Simulation summary

formula & space group & method & result \\
\hline
AlIn3Sr3 & No. 12 & r²SCAN & Sr 4d projected DOS at the Fermi level (states/eV per Sr atom) 0.53; In 5s projected DOS at the Fermi level (states/eV per In atom) 0.031; In 5p projected DOS at the Fermi level (states/eV per In atom) 0.77; Al 3p projected DOS at the Fermi level (states/eV per Al atom) 0.27 \\
BiSn2Te4 & No. 43 & r²SCAN+rVV10 & Bi 6s projected DOS at the Fermi level (states/eV per Bi atom) 0.036; Bi 6p projected DOS at the Fermi level (states/eV per Bi atom) 0.068; Sn 5s projected DOS at the Fermi level (states/eV per Sn atom) 0.22; Sn 5p projected DOS at the Fermi level (states/eV per Sn atom) 0.075; Te 5s projected DOS at the Fermi level (states/eV per Te atom) 0.008; Te 5p projected DOS at the Fermi level (states/eV per Te atom) 0.36 \\
CrB-type CaSi & - & r²SCAN & Ca 3d projected DOS at the Fermi level (states/eV per Ca atom) 0.42; Si 3p projected DOS at the Fermi level (states/eV per Si atom) 0.19 \\
AsLaPd2Sb & No. 129 & r²SCAN & As 4p projected DOS at the Fermi level (states/eV per As atom) 0.22 \\
Ag2S6Sb3 & No. 12 & r²SCAN & Ag 4d projected DOS at the Fermi level (states/eV per Ag atom) 0.23; Sb 5s projected DOS at the Fermi level (states/eV per Sb atom) 0.27; Sb 5p projected DOS at the Fermi level (states/eV per Sb atom) 0.048; S 3p projected DOS at the Fermi level (states/eV per S atom) 0.52 \\
BiNi5Y12 & No. 71 & r²SCAN & Y 4d projected DOS at the Fermi level (states/eV per Y atom) 0.86; Ni 3d projected DOS at the Fermi level (states/eV per Ni atom) 0.37; Bi 6s projected DOS at the Fermi level (states/eV per Bi atom) 0.036; Bi 6p projected DOS at the Fermi level (states/eV per Bi atom) 0.24 \\
As4CuGe3 & No. 31 & r²SCAN & Cu 3d projected DOS at the Fermi level (states/eV per Cu atom) 0.036; Ge 4s projected DOS at the Fermi level (states/eV per Ge atom) 0.084; Ge 4p projected DOS at the Fermi level (states/eV per Ge atom) 0.12; As 4s projected DOS at the Fermi level (states/eV per As atom) 0.032; As 4p projected DOS at the Fermi level (states/eV per As atom) 0.13 \\
Ca3Pd2Cu7 & R-3m & r²SCAN & Ca 3d projected DOS at the Fermi level (states/eV per Ca atom) 0.38; Pd 4d projected DOS at the Fermi level (states/eV per Pd atom) 0.17; Cu 3d projected DOS at the Fermi level (states/eV per Cu atom) 0.12 \\
LuNi4Sn & No. 216 & r²SCAN & Lu 5d projected DOS at the Fermi level (states/eV per Lu atom) 0.27; Lu 4f projected DOS at the Fermi level (states/eV per Lu atom) 0.008; Ni 3d projected DOS at the Fermi level (states/eV per Ni atom) 0.66; Sn 5s projected DOS at the Fermi level (states/eV per Sn atom) 0.036; Sn 5p projected DOS at the Fermi level (states/eV per Sn atom) 0.52 \\
CuPtTi2 & No. 139 & r²SCAN & Ti 3d projected DOS at the Fermi level (states/eV per Ti atom) 1.10; Pt 5d projected DOS at the Fermi level (states/eV per Pt atom) 0.42; Cu 3d projected DOS at the Fermi level (states/eV per Cu atom) 0.21 \\
Au3Hf2Ir & No. 99 & r²SCAN & Hf 5d projected DOS at the Fermi level (states/eV per Hf atom) 0.51; Ir 5d projected DOS at the Fermi level (states/eV per Ir atom) 0.74; Au 5d projected DOS at the Fermi level (states/eV per Au atom) 0.040 \\
V2Ga3 & P4/m & r²SCAN & V 3d projected DOS at the Fermi level (states/eV per V atom) 0.91; Ga 4s projected DOS at the Fermi level (states/eV per Ga atom) 0.013; Ga 4p projected DOS at the Fermi level (states/eV per Ga atom) 0.11 \\
Al5BiCa5 & No. 187 & r²SCAN & Ca 3d projected DOS at the Fermi level (states/eV per Ca atom) 0.11; Al 3p projected DOS at the Fermi level (states/eV per Al atom) 0.14; Bi 6s projected DOS at the Fermi level (states/eV per Bi atom) 0.008; Bi 6p projected DOS at the Fermi level (states/eV per Bi atom) 0.022 \\
Ag2Ba3In3 & No. 12 & r²SCAN & Ba 5d projected DOS at the Fermi level (states/eV per Ba atom) 0.58; Ag 4d projected DOS at the Fermi level (states/eV per Ag atom) 0.062; In 5s projected DOS at the Fermi level (states/eV per In atom) 0.048; In 5p projected DOS at the Fermi level (states/eV per In atom) 0.88 \\
Nb6Sn6Y & No. 71 & r²SCAN & Y 4d projected DOS at the Fermi level (states/eV per Y atom) 0.11; Nb 4d projected DOS at the Fermi level (states/eV per Nb atom) 0.35; Sn 5s projected DOS at the Fermi level (states/eV per Sn atom) 0.018; Sn 5p projected DOS at the Fermi level (states/eV per Sn atom) 0.13 \\
Ga4HfRh & No. 63 & r²SCAN & Hf 5d projected DOS at the Fermi level (states/eV per Hf atom) 0.60; Rh 4d projected DOS at the Fermi level (states/eV per Rh atom) 0.28; Ga 4s projected DOS at the Fermi level (states/eV per Ga atom) 0.033; Ga 4p projected DOS at the Fermi level (states/eV per Ga atom) 0.15 \\
Au2MnPd5 & No. 139 & r²SCAN & Mn 3d projected DOS at the Fermi level (states/eV per Mn atom) 0.078; Pd 4d projected DOS at the Fermi level (states/eV per Pd atom) 0.71; Au 5d projected DOS at the Fermi level (states/eV per Au atom) 0.10 \\
As2GaTi6 & No. 189 & r²SCAN & Ti 3d projected DOS at the Fermi level (states/eV per Ti atom) 0.48; Ga 4s projected DOS at the Fermi level (states/eV per Ga atom) 0.007; Ga 4p projected DOS at the Fermi level (states/eV per Ga atom) 0.047; As 4s projected DOS at the Fermi level (states/eV per As atom) 0.001; As 4p projected DOS at the Fermi level (states/eV per As atom) 0.046 \\
Ir4Ni4Rh3 & No. 71 & r²SCAN & Ni 3d projected DOS at the Fermi level (states/eV per Ni atom) 1.00; Rh 4d projected DOS at the Fermi level (states/eV per Rh atom) 1.08; Ir 5d projected DOS at the Fermi level (states/eV per Ir atom) 1.02 \\
Ti2CrAg & P4/mmm & r²SCAN & Ti 3d projected DOS at the Fermi level (states/eV per Ti atom) 0.80; Cr 3d projected DOS at the Fermi level (states/eV per Cr atom) 0.27; Ag 4d projected DOS at the Fermi level (states/eV per Ag atom) 0.052 \\
Ba3BiO6 & P21/c & r²SCAN & Ba 5d projected DOS at the Fermi level (states/eV per Ba atom) 0.032; Bi 6s projected DOS at the Fermi level (states/eV per Bi atom) 0.001; Bi 6p projected DOS at the Fermi level (states/eV per Bi atom) 0.003; O 2p projected DOS at the Fermi level (states/eV per O atom) 0.60 \\
GdPt2Ge2 & P4/nmm & r²SCAN & Gd 5d projected DOS at the Fermi level (states/eV per Gd atom) 0.66; Gd 4f projected DOS at the Fermi level (states/eV per Gd atom) 0.064; Pt 5d projected DOS at the Fermi level (states/eV per Pt atom) 0.35; Ge 4s projected DOS at the Fermi level (states/eV per Ge atom) 0.077; Ge 4p projected DOS at the Fermi level (states/eV per Ge atom) 0.32 \\
BaSr2CaAu & P4/mmm & r²SCAN & Ba 5d projected DOS at the Fermi level (states/eV per Ba atom) 1.62; Sr 4d projected DOS at the Fermi level (states/eV per Sr atom) 0.76; Ca 3d projected DOS at the Fermi level (states/eV per Ca atom) 0.38; Au 5d projected DOS at the Fermi level (states/eV per Au atom) 0.031 \\
HfMgRh2 & No. 225 & r²SCAN & Hf 5d projected DOS at the Fermi level (states/eV per Hf atom) 0.33; Rh 4d projected DOS at the Fermi level (states/eV per Rh atom) 0.13 \\
La2Cu5Al5 & Pmmm & r²SCAN & La 5d projected DOS at the Fermi level (states/eV per La atom) 0.57; La 4f projected DOS at the Fermi level (states/eV per La atom) 0.071; Cu 3d projected DOS at the Fermi level (states/eV per Cu atom) 0.073; Al 3p projected DOS at the Fermi level (states/eV per Al atom) 0.30 \\
TaTe8Ti3 & No. 166 & r²SCAN+rVV10 & Ti 3d projected DOS at the Fermi level (states/eV per Ti atom) 0.92; Ta 5d projected DOS at the Fermi level (states/eV per Ta atom) 1.06; Te 5s projected DOS at the Fermi level (states/eV per Te atom) 0.006; Te 5p projected DOS at the Fermi level (states/eV per Te atom) 0.13 \\
N6Ti5Zn & No. 12 & r²SCAN & Zn 3d projected DOS at the Fermi level (states/eV per Zn atom) 0.008; Ti 3d projected DOS at the Fermi level (states/eV per Ti atom) 0.71; N 2p projected DOS at the Fermi level (states/eV per N atom) 0.10 \\
Mg2Ni3Sn & No. 166 & r²SCAN & Ni 3d projected DOS at the Fermi level (states/eV per Ni atom) 0.54; Sn 5s projected DOS at the Fermi level (states/eV per Sn atom) 0.021; Sn 5p projected DOS at the Fermi level (states/eV per Sn atom) 0.35 \\
Au5Si2Te7 & No. 5 & r²SCAN+rVV10 & Au 5d projected DOS at the Fermi level (states/eV per Au atom) 0.20; Si 3p projected DOS at the Fermi level (states/eV per Si atom) 0.056; Te 5s projected DOS at the Fermi level (states/eV per Te atom) 0.006; Te 5p projected DOS at the Fermi level (states/eV per Te atom) 0.43 \\
BaCs2F7Na2 & No. 12 & r²SCAN & Ba 5d projected DOS at the Fermi level (states/eV per Ba atom) 0.003; F 2p projected DOS at the Fermi level (states/eV per F atom) 0.73 \\
rock-salt HoSe & - & r²SCAN & Ho 5d projected DOS at the Fermi level (states/eV per Ho atom) 0.76; Se 4p projected DOS at the Fermi level (states/eV per Se atom) 0.078 \\
Cu2NbTi2Zn5 & No. 127 & r²SCAN & Ti 3d projected DOS at the Fermi level (states/eV per Ti atom) 1.21; Nb 4d projected DOS at the Fermi level (states/eV per Nb atom) 0.85; Cu 3d projected DOS at the Fermi level (states/eV per Cu atom) 0.10; Zn 3d projected DOS at the Fermi level (states/eV per Zn atom) 0.014 \\